Calculated properties

We ran r²SCAN on BrCl6CsCuK in P4/nmm, No. 129 and found that its hole mass (harmonic mean over directions) is 0.622 m_e and its energy relative to the I-4m2 order is -3.057 meV/atom. We ran r²SCAN on H2O5Pa2Rb3 in I4/mmm, No. 139 and found that its states at the Fermi level per eV per atom of its element (Pa 6d) is 0.010, its states at the Fermi level per eV per atom of its element (Pa 5f) is 5.20, its states at the Fermi level per eV per atom of its element (O 2p) is 0.001 and its states at the Fermi level per eV per atom of its element (H 1s) is 0.00. When TiP2 in Pnma is calculated with r²SCAN, the rms displacement along one axis at 0 K (Ti) is 0.038 Å and the rms displacement along one axis at 0 K (P) is 0.046 Å. We ran r²SCAN on Sb-121 Mossbauer data on IrPt3Sb8 in R-3, No. 148 and found that its mean isomer shift against InSb is -0.23 mm/s. We ran r²SCAN, against HSE06's band edges on the point defect Ti_Mo in Ba3Mo2O9 in R-3c, No. 167 and found that its defect's acceptor level, above the valence-band top is 1.76 eV and its defect's deepest level, from the nearer band edge is 1.76 eV. We ran r²SCAN on In12PtY4 in Im-3m, No. 229 and found that its electrons per atom (filled shells, In 5p) is 2.0 and its band centre from the Fermi level (filled shells, In 5p) is -3.36 eV. We ran HSE06 on MgCdS2 in I-42d and found that its electronic permittivity is 4.38, its refractive index is 2.09, its birefringence is 0.001, its reflectance below the gap is 0.125 and its electronic polarisability is 12.1 Å³ per formula unit. When SrCr2PaO8 in I-4m2 is calculated with r²SCAN+U, the energy above hull is 154 meV/atom, the density is 5.49 g/cm³ and the formation energy with spin-orbit coupling is -2.745 eV/atom. We ran HSE06 + spin-orbit coupling on Ag2HgSiTe4 in I-42m and found that its undoped carriers of each sign (300 K) is 1.7e+14 per cm³, its undoped carriers of each sign (600 K) is 7.6e+16 per cm³ and its undoped carriers of each sign (900 K) is 9.6e+17 per cm³. We ran r²SCAN+rVV10 on Bi2NY4 in I4/mmm, No. 139 and found that its mean Bader basin volume (Y) is 17.5 Å³, its mean Bader basin volume (Bi) is 45.4 Å³ and its mean Bader basin volume (N) is 15.5 Å³. We ran r²SCAN on FSiSr in R-3m, No. 166 and found that its hole mass (in the ab plane) is 3.2 m_e and its hole mass (along c) is 0.59 m_e. When AlGaIn2Te4 in C2, No. 5 is calculated with HSE06 + spin-orbit coupling, the undoped conductivity over relaxation time (600 K) is 0.017 ×10¹⁸ per Ω m s and the undoped conductivity over relaxation time (900 K) is 0.31 ×10¹⁸ per Ω m s. When SrLaAuGe in F-43m is calculated with r²SCAN, the electrons per atom (filled shells, Ge 4s) is 1.6, the band centre from the Fermi level (filled shells, Ge 4s) is -7.99 eV, the electrons per atom (filled shells, Ge 4p) is 3.4 and the band centre from the Fermi level (filled shells, Ge 4p) is -1.48 eV. We ran r²SCAN+rVV10 on Al2CoSe4 in P-42m, No. 111 and found that its net moment is 0.00 μB per atom. When CNNa in Cc, No. 9 is calculated with PBEsol, the volume is 16.2 Å³ per atom. When Sr8AlRh3O16 in I-42m is calculated with HSE06, the theoretical band gap is 0.00 eV. We ran HSE06 on BaGeAs8O12F6 in P2/m and found that its energy of formation is -1.70 eV per atom. When CuF5Zn in C2/m, No. 12 is calculated with SevenNet-0 (machine-learned potential), the energy of formation is -1.67 eV per atom. When Li3Pd4Sb in Im-3m, No. 229 is calculated with r²SCAN+rVV10, the shear modulus is 25 GPa and the Young's modulus is 70 GPa. We ran r²SCAN on Ga3Ni2 in P-3m1, No. 164 and found that its bulk modulus is 141 GPa. When the point defect Zn_In in AsIn (optimal growth conditions for forming the defect) is calculated with r²SCAN+rVV10 with HSE06 band edges, the formation energy with Fermi level at valence band top (charge 0) is 0.56 eV and the formation energy with Fermi level at valence band top (charge -1) is 0.58 eV. When the point defect In_Ga in GaInO4Zn in Cmcm, No. 63 (optimal growth conditions for forming the defect) is calculated with r²SCAN with HSE06 band edges, the formation energy with Fermi level in mid gap is 0.65 eV. When the point defect Al_Zn in GaInO6Zn3 in R3m, No. 160 (Wyck. 3a, frac. coords. 0 0 0.12) is calculated with HSE06, the transition level above valence band (+1/0) is 2.77 eV and the transition level below conduction band (+1/0) is 0.03 eV. When a (100)-oriented A15 Mo3Pt surface is calculated with r²SCAN, the work function is 4.46 eV.